Formula, Symmetry, Method, Result
orthorhombic CuIr₆Rh₅, Immm, r2SCAN, energy above the hull (EAH) 56 meV per atom; cohesive energy 6.12 eV per atom; density of states at the Fermi energy 1.19 per eV per atom; bare Sommerfeld coefficient 33.6 mJ/(mol K²); crystallographic density D_x 17.33 g/cm^3; energy of formation including the spin-orbit interaction 0.017 eV per atom
orthorhombic ZnCoZr₂, Amm2, r2SCAN, energy above the hull (EAH) 101 meV per atom; cohesive energy 4.61 eV per atom; density of states at the Fermi energy 0.89 per eV per atom; bare Sommerfeld coefficient 8.36 mJ/(mol K²); crystallographic density D_x 7.20 g/cm^3
SrLaMgIn, P4mm, r2SCAN, energy above the hull (EAH) 75 meV per atom; cohesive energy 2.80 eV per atom; density of states at the Fermi energy 0.66 per eV per atom; bare Sommerfeld coefficient 6.20 mJ/(mol K²); crystallographic density D_x 4.57 g/cm^3
orthorhombic InAu₆Cu, Amm2, r2SCAN, energy above the hull (EAH) 25 meV per atom; cohesive energy 3.42 eV per atom; density of states at the Fermi energy 0.29 per eV per atom; bare Sommerfeld coefficient 5.36 mJ/(mol K²); crystallographic density D_x 16.3 g/cm^3; energy of formation including the spin-orbit interaction -0.067 eV per atom
tetragonal Ga₄CuPt₃Ba₂, P-4m2, r2SCAN, energy above the hull (EAH) 48 meV per atom; cohesive energy 4.37 eV per atom; density of states at the Fermi energy 0.51 per eV per atom; bare Sommerfeld coefficient 12.0 mJ/(mol K²); crystallographic density D_x 9.55 g/cm^3; energy of formation including the spin-orbit interaction -0.712 eV per atom
hexagonal SnZrHfC, P6₃mc, r2SCAN, energy above the hull (EAH) 8 meV per atom; cohesive energy 6.59 eV per atom; density of states at the Fermi energy 0.39 per eV per atom; bare Sommerfeld coefficient 3.72 mJ/(mol K²); crystallographic density D_x 9.39 g/cm^3; energy of formation including the spin-orbit interaction -0.858 eV per atom
monoclinic Au₂F, C2, r2SCAN, energy above the hull (EAH) 34 meV per atom; cohesive energy 3.06 eV per atom; density of states at the Fermi energy 0.26 per eV per atom; bare Sommerfeld coefficient 1.86 mJ/(mol K²); crystallographic density D_x 14.57 g/cm^3; energy of formation including the spin-orbit interaction -0.482 eV per atom
La4MgPt, F-43m, r2SCAN, energy above the hull (EAH) 0.0 meV per atom; cohesive energy 4.38 eV per atom; density of states at the Fermi energy 0.98 per eV per atom; bare Sommerfeld coefficient 13.80 mJ/(mol K²); crystallographic density D_x 6.70 g/cm^3; energy of formation including the spin-orbit interaction -0.517 eV per atom
tetragonal ZnPt₅P, P4/mmm, r2SCAN, energy above the hull (EAH) 0.0 meV per atom; cohesive energy 5.22 eV per atom; density of states at the Fermi energy 0.40 per eV per atom; bare Sommerfeld coefficient 6.58 mJ/(mol K²); crystallographic density D_x 16.96 g/cm^3; energy of formation including the spin-orbit interaction -0.431 eV per atom
monoclinic Sn₃V₂Ti₄C₃, C2/c, r2SCAN, energy above the hull (EAH) 28 meV per atom; cohesive energy 5.71 eV per atom; density of states at the Fermi energy 0.57 per eV per atom; bare Sommerfeld coefficient 16.1 mJ/(mol K²); crystallographic density D_x 6.60 g/cm^3; energy of formation including the spin-orbit interaction -0.648 eV per atom
KAg2NpBr8, P-1, r²SCAN+U, energy above the hull (EAH) 33 meV per atom; density of states at the Fermi energy 0.16 per eV per atom; bare Sommerfeld coefficient 4.4 mJ/(mol K²); crystallographic density D_x 4.56 g/cm^3; density of states at the Fermi energy including spin-orbit interaction 0.16 per eV per atom
tetragonal Pd₁₂Y₃La, P4/mmm, r2SCAN, energy above the hull (EAH) 1 meV per atom; cohesive energy 4.96 eV per atom; density of states at the Fermi energy 0.27 per eV per atom; bare Sommerfeld coefficient 10.1 mJ/(mol K²); crystallographic density D_x 9.98 g/cm^3